Calculated properties

Q: What does the study of a defect (r2SCAN, against HSE06's band edges) give for Ni at an interstitial site in calcium metagermanate perovskite (Pnma, no. 62)?
A: The defect formation energy for a midgap Fermi level, minimized over the allowed atomic chemical potentials is 2.43 eV and the interstitial E_f at EF = Eg/2 (elemental chemical potential) is 2.40 eV.